First-principles data

NpNaO4 (space group Cmmm) was studied in r2SCAN, where its V/N equals 14.2 A^3/atom.
delafossite AgAlO2 (space group R-3m) (+1.6% biaxial strain in the (0001) plane) was studied in HSE06, where its computed min. direct gap equals 4.226 eV.
Within HSE06, palladium trifluoride (PdF3) (space group R-3c) is found to have a computed band gap in one spin channel of 3.22 eV.
Within PBEsol+DMFT at 600 K, FeMgLi2O4 (space group Pmn21) is found to have a minimum of the magnetic-ion character at the VBM and at the CBM (DMFT, 0 if gapless or if the gap is set by a wide band) of 43 %.
Within r2SCAN, Rh4Zr4Zn3Mg (space group I4mm) (uniaxially strained by -1.6% along [001]) is found to have a lowest zone-center optical phonon frequency (negative if imaginary) of 54.39 1/cm.
GaScBa2Se5 (space group Cmc21) was studied in r2SCAN+rVV10, where its effective mass of electrons equals 0.31 m_e.
MnCu2AgS4 (space group I-42m) was studied in r2SCAN + spin-orbit coupling, where its orbital magnetic moment of sulfur with spins along the a axis equals -0.002 μB.
Within r2SCAN, CaGe(PO4)2 (space group C2/c) (at 600 K) is found to have a phonon frequency below which 50% of the heat is carried of 84 1/cm and a phonon frequency below which 90% of the heat is carried of 391 1/cm.